First-principles data

Sr3Ta4O12F2 (R-3m)
functional: r2SCAN meta-GGA
average volume per atom: 14.0 Å^3/atom

orthorhombic Ca2Si, p-type carriers
functional: HSE06 with spin–orbit coupling
S (900 K, doping 1e+18 cm⁻³): 143 μV/K
S (900 K, doping 1e+19 cm⁻³): 389 μV/K
S (900 K, doping 1e+20 cm⁻³): 214 μV/K
S (900 K, doping 1e+21 cm⁻³): 80 μV/K

CaAg2GeS4 (I222)
functional: DFT-LDA
ΔE_f: -0.80 eV/atom

YCu2As2 (P-3m1)
functional: DFT (PBEsol)
electronic DOS in a window of about ±0.2 eV centered on the Fermi energy: 0.437 states/eV per atom

YScAgZn (F-43m)
functional: r2SCAN meta-GGA
wavelength of the dip in R(λ): 460 nm
reflectance at the local minimum of the reflection spectrum: 30 %

CuAu6Zn8 (R-3)
functional: r2SCAN meta-GGA
ε_2^inter(0.5 eV): 54
ε_2^inter(0.75 eV): 35
ε_2^inter(1 eV): 26
ε_2^inter(1.25 eV): 16
ε_2^inter(1.5 eV): 11
ε_2^inter(2 eV): 14

Pd6Cu2Si (P4_2/mnm)
functional: r2SCAN meta-GGA
bare Drude plasma energy: 4.39 eV
minimum unscreened plasma energy over polarizations: 3.92 eV
Q_LSP (−ε′/ε″) at 633 nm: 0.45
percentage of solar radiation absorbed by an opaque slab: 34 %
daylight transmittance of a 10 nm film: 26 %
spectral extent of optical hyperbolicity: 0.00 eV

NaAuH2 (R-3m)
functional: DFT-LDA
remark: doubtful: it relaxed to a cell whose proportions differ from the given one's by over 8%
m_e*: 0.16 mₑ

Cs2LiCrI6 (P-3m1)
functional: r²SCAN+U+rVV10
asymptotic Curie temperature: -27 K

ScMg2Zn (I4/mmm)
functional: r2SCAN meta-GGA
ΔE_f: -0.19 eV/atom

Pnnm RuAs2(101)/Imma Zn2SnO4(001) [spinel (100)] interface
functional: r²SCAN+rVV10
ideal work of separation: 1.51 J/m2
shortest interatomic distance across the interface: 1.89 Å

scheelite-type YVO4 (I41/a), electrons
functional: r²SCAN with spin–orbit coupling
highest power factor normalised by the relaxation time at 300 K: 17 ×10¹⁰ W/(m K² s)
highest power factor normalised by the relaxation time at 600 K: 28 ×10¹⁰ W/(m K² s)
highest power factor normalised by the relaxation time at 900 K: 29 ×10¹⁰ W/(m K² s)

Ba4Sb6O19 (I4_1/amd)
functional: r2SCAN meta-GGA
ΔE_f: -2.05 eV/atom

NbTeS4 (P2_1/c)
functional: r2SCAN meta-GGA
ratio of the second-largest to the largest principal plasma energy: 0.66
integrated solar absorptance A_sol of an optically flat surface: 59 %
luminous transmittance in daylight (10 nm film): 73 %
Q_LSP (−ε′/ε″) at 633 nm: 0.00
R at 633 nm: 37 %
reflectivity difference ΔR between polarisations at λ = 633 nm: 48 points

Au2Te2Se (C2/m)
functional: PET-MAD-S 1.6 (machine-learned potential)
wavenumber of the lowest-lying optical phonon at the Brillouin zone centre (negative if imaginary): -49.49 cm⁻¹

CClN (Pmmn)
functional: rVV10
computed bandgap: 5.42 eV

Tm3Pt (Pnma)
functional: r2SCAN meta-GGA
density: 11.2 g/cm3

RuAl2 (Fddd)
functional: r²SCAN with spin–orbit coupling
remark: The undoped crystal's own electrons and holes change the coefficient by 10 μV/K or more up to 10¹⁸ per cm³ at 300 K, up to 10¹⁹ at 600 K and up to 10¹⁹ at 900 K, and the second set's often at heavier doping and lower temperature too. Those values hang on the gap, and on giving electrons and holes the same relaxation time. HSE06 gives these bands a gap of 0.58 eV
undoped electrical conductivity over relaxation time along the c axis at 300 K: 0.060 ×10¹⁸ per Ω m s
undoped electrical conductivity over relaxation time along the c axis at 600 K: 0.71 ×10¹⁸ per Ω m s
undoped electrical conductivity over relaxation time along the c axis at 900 K: 2.1 ×10¹⁸ per Ω m s

Nb4S (P4/nmm)
functional: r²SCAN+D4
layer exfoliation energy: 33.3 meV/Å²
exfoliation energy without dispersion correction: 13.4 meV/Å²

FrCl (Pm-3m)
functional: r²SCAN+rVV10
slope of E_g versus pressure: 210 meV/GPa
computed ∂E_g/∂(ln V): -4.38 eV
computed logarithmic volume derivative of the minimum direct bandgap: -4.38 eV
bulk modulus B: 20.8 GPa

Ga5P2As2Sb (C2)
functional: DFT-LDA
m_e*: 0.04 mₑ

1T-SiTe2 (P-3m1), +3% uniaxial strain along [11-20]
functional: r²SCAN+D3(BJ)
computed bandgap: 0.00 eV

K3Cr2Cl7 (I4/mmm)
functional: r²SCAN+U+rVV10
computed bandgap: 0.00 eV

ZrRuTe (F-43m)
functional: r2SCAN meta-GGA
computed logarithmic volume derivative of the minimum direct bandgap: -8.14 eV
bulk modulus B: 151 GPa